{"compound": "Au5SiSb", "space_group": "P4/mmm", "method": "DFT (r2SCAN)", "CIELAB lightness L*": 85, "CIELAB a* (+ red, − green)": -2, "CIELAB b* (+ yellow, − blue)": 2, "C*": 3}
{"compound": "LaIn2Bi3", "space_group": "Cmmm", "method": "r2SCAN+rVV10", "CIELAB lightness L*": 85, "CIELAB a* (+ red, − green)": 1, "CIELAB b* (+ yellow, − blue)": 1, "C*": 2}
{"compound": "orthorhombic Y2ZnSe", "space_group": "Cmcm, orthorhombic", "method": "DFT (r2SCAN)", "CIELAB lightness L*": 72, "CIELAB a* (+ red, − green)": 8, "CIELAB b* (+ yellow, − blue)": 24, "C*": 25}
{"compound": "Ba6Ir2Au", "space_group": "P-31m", "method": "DFT (r2SCAN)", "CIELAB lightness L*": 66, "CIELAB a* (+ red, − green)": 4, "CIELAB b* (+ yellow, − blue)": -2, "C*": 5}
{"compound": "Pd8Bi2Sb", "space_group": "C2/m", "method": "DFT (r2SCAN)", "CIELAB lightness L*": 81, "CIELAB a* (+ red, − green)": -1, "CIELAB b* (+ yellow, − blue)": 7, "C*": 7}
{"compound": "Mg2Pd3Ag2", "space_group": "R-3m", "method": "DFT (r2SCAN)", "CIELAB lightness L*": 81, "CIELAB a* (+ red, − green)": 3, "CIELAB b* (+ yellow, − blue)": 6, "C*": 6}
{"compound": "monoclinic Pd2Au2Zn7", "space_group": "C2/m, monoclinic", "method": "DFT (r2SCAN)", "CIELAB lightness L*": 85, "CIELAB a* (+ red, − green)": 3, "CIELAB b* (+ yellow, − blue)": 3, "C*": 4}
{"compound": "Co2Se", "space_group": "Cmcm", "method": "r2SCAN+rVV10", "CIELAB lightness L*": 79, "CIELAB a* (+ red, − green)": -1, "CIELAB b* (+ yellow, − blue)": 4, "C*": 4}
{"compound": "Cs2PbF5", "space_group": "Immm", "method": "DFT (r2SCAN)", "CIELAB lightness L*": 25, "CIELAB a* (+ red, − green)": 3, "CIELAB b* (+ yellow, − blue)": -4, "C*": 5}
{"compound": "Nd2Ni2Cd", "space_group": "P4/mbm", "method": "DFT (r2SCAN)", "CIELAB lightness L*": 82, "CIELAB a* (+ red, − green)": -1, "CIELAB b* (+ yellow, − blue)": 2, "C*": 2}
{"compound": "Mg12In3Bi", "space_group": "P4/mmm", "method": "DFT (r2SCAN)", "CIELAB lightness L*": 91, "CIELAB a* (+ red, − green)": 1, "CIELAB b* (+ yellow, − blue)": 0.00, "C*": 1}
{"compound": "hexagonal SrIr6Ge3Si", "space_group": "P-6m2, hexagonal", "method": "DFT (r2SCAN)", "CIELAB lightness L*": 76, "CIELAB a* (+ red, − green)": -1, "CIELAB b* (+ yellow, − blue)": 4, "C*": 4}
{"compound": "La4Ni2InGe4", "space_group": "C2/m", "method": "DFT (r2SCAN)", "CIELAB lightness L*": 76, "CIELAB a* (+ red, − green)": 2, "CIELAB b* (+ yellow, − blue)": 1, "C*": 2}
{"compound": "LaRh2GaSn", "space_group": "P4/nmm", "method": "DFT (r2SCAN)", "CIELAB lightness L*": 78, "CIELAB a* (+ red, − green)": -5, "CIELAB b* (+ yellow, − blue)": 2, "C*": 5}
{"compound": "cubic BaPt3P3", "space_group": "Pm-3n, cubic", "method": "DFT (r2SCAN)", "CIELAB lightness L*": 86, "CIELAB a* (+ red, − green)": -6, "CIELAB b* (+ yellow, − blue)": 7, "C*": 9}
{"compound": "cubic ZrTiAl4", "space_group": "F-43m, cubic", "method": "DFT (r2SCAN)", "CIELAB lightness L*": 80, "CIELAB a* (+ red, − green)": -3, "CIELAB b* (+ yellow, − blue)": 3, "C*": 4}
{"compound": "hexagonal Ca2MgIr3", "space_group": "P63/mmc, hexagonal", "method": "DFT (r2SCAN)", "CIELAB lightness L*": 81, "CIELAB a* (+ red, − green)": 3, "CIELAB b* (+ yellow, − blue)": 3, "C*": 4}
{"compound": "orthorhombic Mg8Ga2Al", "space_group": "Immm, orthorhombic", "method": "DFT (r2SCAN)", "CIELAB lightness L*": 91, "CIELAB a* (+ red, − green)": -1, "CIELAB b* (+ yellow, − blue)": -2, "C*": 2}
{"compound": "tetragonal TaRh5In4", "space_group": "P4/mmm, tetragonal", "method": "DFT (r2SCAN)", "CIELAB lightness L*": 76, "CIELAB a* (+ red, − green)": -1, "CIELAB b* (+ yellow, − blue)": 4, "C*": 4}
{"compound": "ScNiRhPd", "space_group": "Pmmm", "method": "DFT (r2SCAN)", "CIELAB lightness L*": 78, "CIELAB a* (+ red, − green)": -1, "CIELAB b* (+ yellow, − blue)": -7, "C*": 7}
{"compound": "tetragonal Pr9Sb5O5", "space_group": "P4/n, tetragonal", "method": "r2SCAN+rVV10", "CIELAB lightness L*": 67, "CIELAB a* (+ red, − green)": -4, "CIELAB b* (+ yellow, − blue)": 3, "C*": 4}
{"compound": "cubic Sc12Ni6P", "space_group": "Im-3, cubic", "method": "DFT (r2SCAN)", "CIELAB lightness L*": 77, "CIELAB a* (+ red, − green)": -2, "CIELAB b* (+ yellow, − blue)": 2, "C*": 2}
{"compound": "rhombohedral Y3In3TiS8", "space_group": "R-3m, rhombohedral", "method": "r2SCAN+rVV10", "CIELAB lightness L*": 56, "CIELAB a* (+ red, − green)": 2, "CIELAB b* (+ yellow, − blue)": -7, "C*": 7}
{"compound": "monoclinic Sr2CaGe2N2", "space_group": "P21/m, monoclinic", "method": "DFT (r2SCAN)", "CIELAB lightness L*": 62, "CIELAB a* (+ red, − green)": -8, "CIELAB b* (+ yellow, − blue)": -2, "C*": 8}
{"compound": "tetragonal Pd2TaIn", "space_group": "P4/mmm, tetragonal", "method": "DFT (r2SCAN)", "CIELAB lightness L*": 75, "CIELAB a* (+ red, − green)": 2, "CIELAB b* (+ yellow, − blue)": 6, "C*": 7}
{"compound": "Mg2HfPd3", "space_group": "Cmmm", "method": "DFT (r2SCAN)", "CIELAB lightness L*": 83, "CIELAB a* (+ red, − green)": -1, "CIELAB b* (+ yellow, − blue)": 10, "C*": 11}
{"compound": "BaLa8Co4", "space_group": "I4/m", "method": "DFT (r2SCAN)", "CIELAB lightness L*": 80, "CIELAB a* (+ red, − green)": 1, "CIELAB b* (+ yellow, − blue)": 0.00, "C*": 1}
{"compound": "monoclinic Ag5AsS5", "space_group": "C2/m, monoclinic", "method": "DFT (r2SCAN)", "CIELAB lightness L*": 66, "CIELAB a* (+ red, − green)": -8, "CIELAB b* (+ yellow, − blue)": 1, "C*": 8}
{"compound": "tetragonal Y2Ni3IrP4", "space_group": "P-4m2, tetragonal", "method": "DFT (r2SCAN)", "CIELAB lightness L*": 76, "CIELAB a* (+ red, − green)": -1, "CIELAB b* (+ yellow, − blue)": -1, "C*": 1}
{"compound": "BaAuSi", "space_group": "P-6m2", "method": "DFT (r2SCAN)", "CIELAB lightness L*": 82, "CIELAB a* (+ red, − green)": -9, "CIELAB b* (+ yellow, − blue)": 14, "C*": 16}
{"compound": "Sc2Pd", "space_group": "Fd-3m", "method": "DFT (r2SCAN)", "CIELAB lightness L*": 77, "CIELAB a* (+ red, − green)": -2, "CIELAB b* (+ yellow, − blue)": 3, "C*": 4}
{"compound": "monoclinic Nb2V2C3", "space_group": "C2/m, monoclinic", "method": "DFT (r2SCAN)", "CIELAB lightness L*": 77, "CIELAB a* (+ red, − green)": 3, "CIELAB b* (+ yellow, − blue)": 3, "C*": 4}